Calculated properties

When Tl3Cu8Co2S8 (space group I4/mmm) (double counting: fixed, bands: r2scan, kelvin: 600) is calculated with r2SCAN+DMFT at 600 K with a fixed double counting, the DMFT magnetic-ion character of the band-edge states (lesser of the two edge values, 0 if there is no gap or a broad band defines it) is 0.00 %. We ran PBEsol on the (107) facet of Ta$_2$Nb$_2$Re$_3$ (space group I4/mmm, #139) and found that its work function φ is 4.7 eV.